DFT results

| formula | space group | method | result |
|---|---|---|---|
| MgAu7Al2 | I4/mmm | DFT-PBEsol | cell volume V 352.5 Å³; number of formula units Z 2 |
| L11 CoPt | - | DFT-PBE | cell volume V (hexagonal axes, 6 atoms) 81.69 Å³ |
| cesium plutonium oxide (Cs<sub>2</sub>Pu<sub>3</sub>O<sub>6</sub>) | C2/m | DFT (r2SCAN) | cell volume V 465.3 Å³; number of atoms in the cell 22 |
| Ru | Fm-3m | PET-OMAD-S (machine-learned potential) | cell volume V 53.49 Å³; number of atoms in the cell 4 |
| H<sub>2</sub>MgO<sub>5</sub>P<sub>2</sub> | C2 | DFT-PBE | cell volume V (40 atoms) 1002 Å³ |
| potassium yttrium bismuth oxide (K<sub>3</sub>Y<sub>2</sub>BiO<sub>6</sub>) | C2/m | DFT (r2SCAN) | cell volume V 394.6 Å³; number of atoms in the cell 24; volume per atom 16.44 Å³ |
| Rh<sub>2</sub>TiSn intermetallic | I4/mmm | DFT (r2SCAN) | cell volume V 124.1 Å³; number of atoms in the cell 8; volume per atom 15.51 Å³ |
| ZrTi<sub>2</sub>Al<sub>4</sub> intermetallic | I4/mmm | hybrid DFT (HSE06) | cell volume V (14 atoms) 239.3 Å³; volume per atom 17.10 Å³ |
| MoO<sub>6</sub>S | P4/mmm | DFT-PBE | cell volume V (8 atoms) 91.39 Å³ |
| InGa2N3 | P3m1 | PET-OMat-S (machine-learned potential) | cell volume V (Z = 1) 79.05 Å³ |
| CrNi15Si24 | P3m1 | DFT (r2SCAN) | cell volume V (40 atoms) 519.2 Å³ |
| KVO2(TeO4)·H2O | P21/c | hybrid DFT (HSE06) | cell volume V (48 atoms) 649.4 Å³ |